First-principles data

Crystal & Space group & Case & Theory & Remark & Surface electron affinity [eV] \\
\hline
Cu3VTe3Se(11-20) surface & R3m, rhombohedral & outermost layer half a plane of Cu2Te2, subsurface CuVTeSe, from the bulk band edges & HSE06 hybrid DFT & - & 3.55 \\
CdIn2S4(1 1 0) surface & Fd-3m, cubic & outermost layer half a plane of S, subsurface half a plane of In, half a plane of S and CdInS2, from the bulk band edges & r2SCAN meta-GGA & - & 5.10 \\
Ba3SiO(0 1 0) surface & Pnma, orthorhombic & outermost layer half a plane of Ba, subsurface BaSi, from the bulk band edges & HSE06 hybrid DFT & - & 1.56 \\
rock-salt MgSe(2 1 0) surface & Fm-3m, cubic & outermost layer MgSe, subsurface MgSe, from the bulk band edges & r2SCAN meta-GGA & - & 3.03 \\
Sr5Ge2P6(1 1 0) surface & Pbam, orthorhombic & outermost layer Sr, subsurface P, Sr and GeP, from the bulk band edges & r2SCAN+rVV10 & - & 1.91 \\
BaP10(0 1 0) surface & Cmc21, orthorhombic & outermost layer BaP, subsurface 2 P, from the bulk band edges & r2SCAN meta-GGA & - & 2.82 \\
FeO(1 1 -1) surface & C2/c, monoclinic & outermost layer O, subsurface 2 Fe, from the bulk band edges & HSE06 hybrid DFT & - & 3.69 \\
Li2Cu2TeO6 & C2/m & (110) surface, ending in O over Cu, from the bulk band edges & r2SCAN meta-GGA & - & 4.47 \\
NaTb(SO4)2·H2O(10-10) surface & P3121, trigonal & outermost layer half a plane of H, subsurface half a plane of H, O (out of OH) and O, from the bulk band edges & r2SCAN meta-GGA & 4f levels left out & 0.57 \\
Mg2NiTa2O8(0 0 1) surface & C2/c, monoclinic & outermost layer O, subsurface 2 O, from the bulk band edges & r2SCAN+U & - & 3.35 \\
Cs2TlAs(0 1 0) surface & P21/m, monoclinic & 7.5 Å film & HSE06 hybrid DFT & - & 1.66 \\
KPdPS4(1 0 2) surface & P42/mnm, tetragonal & outermost layer half a plane of P, subsurface S, from the bulk band edges & HSE06 hybrid DFT & - & 3.50 \\